Calculated properties

Calculations on ScPdPt (Cmcm) with r2SCAN yield an ω_p of 4.92 eV, an rms band velocity at the Fermi level of 6.41 ×10⁵ m/s, a resistivity–mean free path product (ρλ) of 13.8 ×10⁻¹⁶ Ω m², a lowest plasma frequency ω_p of 4.48 eV, a maximum plasma frequency of 5.37 eV and a product of resistivity and electron mean free path along the most favourable axis of 11.3 ×10⁻¹⁶ Ω m².